{"compound": "chalcopyrite AgInSe2", "space_group": "I-42d", "method": "hybrid DFT (HSE06)", "wavenumber of the lowest-lying optical phonon at the Brillouin zone centre (negative if imaginary) [cm-1]": 30.84}